DFT (r2SCAN) predicts that chi-Co3W has a cell volume (8 atoms) of 92.00 Å³.

PET-OMat-S (machine-learned potential) gives Co2Mn (P-3m1) a cell volume (3 atoms) of 30.67 Å³.

DFT (r2SCAN) predicts that ordered PbSnSe0.25S1.25Te0.5 (Fmm2) has a cell volume (64 atoms) of 1827 Å³ and a volume per atom of 28.55 Å³.

DFT (PBEsol) gives ordered Si0.5Ge0.25Sn0.25 (Pmm2) a cell volume of 95.79 Å³ and a number of atoms in the cell of 4.

rigid-ion Morse (force field) predicts that ordered Sn0.25Si0.75O2 (C2) has a cell volume (24 atoms) of 354.5 Å³.

SevenNet-0 (machine-learned potential) gives Ir4Sc3V (R-3m) a cell volume (hexagonal axes, 24 atoms) of 385.5 Å³ and a volume per atom of 16.06 Å³.

rev-vdW-DF2 gives ZnSnN2 (P21/c) a cell volume of 230.2 Å³ and a number of formula units Z of 4.

DFT (PBE) predicts that Al7Au3Lu (R-3c) has a cell volume (hexagonal axes) of 1188 Å³, a number of atoms in the cell of 66 and a volume per atom of 18.00 Å³.

vdW-DF3-opt2 predicts that Al3N2Sb (P3m1) has a cell volume of 186.9 Å³, a number of formula units Z of 2 and a volume per atom of 15.58 Å³.

rev-vdW-DF2 predicts that AlInBr6 (C2) has a cell volume of 468.6 Å³, a number of formula units Z of 2 and a volume per atom of 29.29 Å³.

SevenNet-0 (machine-learned potential) gives Hf3ScAs2 (P-4m2) a cell volume of 115.7 Å³ and a number of atoms in the cell of 6.

DFT (r2SCAN) gives CrIr6Ti (P4/mmm) a cell volume (8 atoms) of 112.3 Å³.

PET-OMat-S (machine-learned potential) predicts that Ga6MnRh5 (Immm) has a cell volume (Z = 2) of 328.9 Å³ and a volume per atom of 13.71 Å³.

DFT (PBEsol) gives Mg2Zn3S3Se2 (R3m) a cell volume (hexagonal axes) of 653.7 Å³ and a number of formula units Z of 3.

r2SCAN+D4 gives P2S6Sn (R3) a cell volume (hexagonal axes, Z = 3) of 615.9 Å³.

DFT (r2SCAN) predicts that CuBe2BS4 (I-4) has a cell volume of 228.8 Å³, a number of formula units Z of 2 and a volume per atom of 14.30 Å³.

MACE-MPA-0 (machine-learned potential) gives marcasite-type FeSe2 (Pnnm) a cell volume of 97.95 Å³ and a number of formula units Z of 2.

DFT (PBE) predicts that Li2N4SbTa (C2/m) has a cell volume of 180.0 Å³, a number of formula units Z of 2 and a volume per atom of 11.25 Å³.

DFT (r2SCAN) predicts that C2Cr4NNb (R-3m) has a cell volume (hexagonal axes, Z = 3) of 265.2 Å³.

DFT (PBEsol) gives ordered BeSn0.5Si0.5P2 (I-4) a cell volume of 287.1 Å³, a number of atoms in the cell of 16 and a volume per atom of 17.95 Å³.

hybrid DFT (HSE06) predicts that GaIrMg (I4mm) has a cell volume of 90.42 Å³, a number of atoms in the cell of 6 and a volume per atom of 15.07 Å³.

DFT (PBEsol) predicts that NaSbTe2 (R3m) has a cell volume (hexagonal axes, 12 atoms) of 376.5 Å³.

MACE-MPA-0 (machine-learned potential) gives KNaO (P4/nmm) a cell volume (Z = 2) of 103.1 Å³.

DFT (r2SCAN) predicts that La2NiPt3Si4 (P-4m2) has a cell volume of 178.6 Å³, a number of atoms in the cell of 10 and a volume per atom of 17.86 Å³.

DFT (r2SCAN) predicts that Ag2GeHgS4 (I-42m) has a cell volume (Z = 2) of 370.4 Å³.

DFT (PBEsol) gives ordered V2Ge0.5Si0.5N (P-6m2) a cell volume (8 atoms) of 89.05 Å³.

DFT-LDA predicts that AsIn3PSb (P3m1) has a cell volume of 342.6 Å³ and a number of formula units Z of 2.

rev-vdW-DF2 predicts that Hf2Se4Te2Zr (P3m1) has a cell volume (Z = 1) of 238.1 Å³ and a volume per atom of 26.45 Å³.

DFT (r2SCAN) predicts that BiVO4 (bismuth orthovanadate) (P21/m) has a cell volume of 151.4 Å³, a number of atoms in the cell of 12 and a volume per atom of 12.62 Å³.

r2SCANh gives In2Ti2O7 (Fd-3m) a cell volume (Z = 8) of 973.3 Å³ and a volume per atom of 11.06 Å³.

DFT-LDA predicts that CNNbTi (P3m1) has a cell volume (Z = 1) of 40.11 Å³.

DFT (r2SCAN) gives AsLaS3 (P21/m) a cell volume of 230.3 Å³ and a number of formula units Z of 2.